Q: What does r²SCAN give for Pt3Pd (I4/mmm, tetragonal)?
A: The lowest optical phonon at the zone centre (negative if imaginary) is 104.2 cm⁻¹.

Q: What does r²SCAN give for Sn4S7Se (R3m, rhombohedral) (under an applied pressure of 6 GPa)?
A: The lowest optical phonon at the zone centre (negative if imaginary) is 59.00 cm⁻¹, the mean lattice thermal conductivity at 300 K is 8.413 W/(m K), the lattice thermal conductivity across the c axis at 300 K is 8.128 W/(m K), the lattice thermal conductivity along the c axis at 300 K is 8.983 W/(m K) and the mean lattice thermal conductivity at 300 K with a single isotope of each element is 8.606 W/(m K).

Task: estimate the PET-OMat-S (machine-learned potential) result for Zr2Ru3Sn (P-3m1, trigonal).
Answer: lowest optical phonon at the zone centre (negative if imaginary) 148.0 cm⁻¹

Task: estimate the HSEsol result for Hf2V3Co (R-3m).
Answer: lowest optical phonon at the zone centre (negative if imaginary) 41.75 cm⁻¹